orthorhombic lead(II) telluride (PbTe) (Cmcm) | PET-OMAD-S (machine-learned potential) | cell volume: 271.9 Å³ | number of atoms in the cell: 8